Computed values

formula	space group	functional	result
Ti2O3	R3m	MACE-MPA-0 (machine-learned potential)	unit cell volume (hexagonal axes, 15 atoms) 165.9 Å³
Ba2N	P4/nmm	DFT-r2SCAN	unit cell volume (6 atoms) 271.9 Å³
LuSc3Zn2In2	I4mm	DFT-PBEsol	unit cell volume (Z = 2) 324.7 Å³; volume per atom 20.29 Å³
CsMgH3	Pm-3m	DFT-r2SCAN	conventional cell volume 76.30 Å³; number of atoms in the cell 5; volume per atom 15.26 Å³